Computed values

* P63mc GaN(11-20) on P2/c YTaO4(001): r2SCAN+rVV10 with HSE06 band edges valence band offset (film relative to the substrate) 1.49 eV, conduction band offset (film relative to the substrate) -0.944 eV